| Formula | Theory | Remark | Result |
|---|---|---|---|
| monoclinic SrSiO3(11-1)/tetragonal KAgO(110) heterointerface | r2SCAN+rVV10 with HSE06 band edges | - | valence offset (film less substrate) -2.65 eV; conduction offset (film less substrate) 0.84 eV |
| orthorhombic ZnGeN2(010)/tetragonal CuBSe2(101) heterointerface | r2SCAN+rVV10 with HSE06 band edges | - | valence offset (film less substrate) -1.78 eV; conduction offset (film less substrate) -0.86 eV |
| cubic CsPbBr3(110)/cubic GaAs(110) heterointerface | r2SCAN+rVV10 with HSE06 band edges | - | valence offset (film less substrate) -0.419 eV; conduction offset (film less substrate) -0.703 eV |
| cubic Mg2Ge(110)/tetragonal CuGaS2(110) heterointerface | r2SCAN+rVV10 with HSE06 band edges | - | valence offset (film less substrate) 1.23 eV; conduction offset (film less substrate) -0.533 eV |
| hexagonal MoTe2(0001)/cubic ZrO2(111) heterointerface | r2SCAN+rVV10 with HSE06 band edges | - | valence offset (film less substrate) 2.21 eV; conduction offset (film less substrate) -1.58 eV |
| tetragonal Si3Ge(112) [diamond structure (110)]/tetragonal CuGaSe2(110) heterointerface | r2SCAN+rVV10 with HSE06 band edges | not checked against measurements | valence offset (film less substrate) 0.49 eV; conduction offset (film less substrate) -0.05 eV |
| rhombohedral GaF3(10-14)/rhombohedral BaSnF6(01-12) heterointerface | r2SCAN+rVV10 with HSE06 band edges | - | valence offset (film less substrate) -0.48 eV; conduction offset (film less substrate) -0.47 eV |
| I4/mmm Th2N2Te(102) on F-43m GaAs(100), fit 4 | r2SCAN+rVV10 with HSE06 band edges | - | valence offset (film less substrate) -0.512 eV; conduction offset (film less substrate) 0.228 eV |
| PuBr3-type DyCl3(010)/tetragonal PbTiO3(100) heterointerface | r2SCAN+rVV10 with HSE06 band edges | 4f levels left out | valence offset (film less substrate) -2.55 eV; conduction offset (film less substrate) -0.63 eV |
| orthorhombic OsAs2(010)/rhombohedral Al2O3(11-23) heterointerface, fit 2 | r2SCAN+rVV10 with HSE06 band edges | - | valence offset (film less substrate) 2.12 eV; conduction offset (film less substrate) -4.82 eV |
| orthorhombic CaZrO3(001)/cubic Ge(110) heterointerface, fit 2 | r2SCAN+rVV10 with HSE06 band edges | - | valence offset (film less substrate) -4.08 eV; conduction offset (film less substrate) 0.883 eV |
| C2221 Y3TaO7(010) on P-43m Cu3TaS4(100) | r2SCAN+rVV10 with HSE06 band edges | - | valence offset (film less substrate) -2.38 eV; conduction offset (film less substrate) -0.16 eV |
| I-42d CdSiAs2(101) on I-42d AgGaSe2(101), fit 2 | r2SCAN+rVV10 with HSE06 band edges | this method missed its lab check | valence offset (film less substrate) 0.79 eV; conduction offset (film less substrate) 0.85 eV |
| cubic CaSe(100)/tetragonal BaHfN2(001) heterointerface | r2SCAN+rVV10 with HSE06 band edges | - | valence offset (film less substrate) 0.0613 eV; conduction offset (film less substrate) 0.766 eV |
| rhombohedral Bi2GeTe4(0001)/tetragonal Bi2O2Se(103) heterointerface | r2SCAN+rVV10 with HSE06 band edges | - | valence offset (film less substrate) 0.28 eV |
| monoclinic HgCdO2(010)/hexagonal WSe2(0001) heterointerface | r2SCAN+rVV10 with HSE06 band edges | - | valence offset (film less substrate) -0.784 eV; conduction offset (film less substrate) -0.349 eV |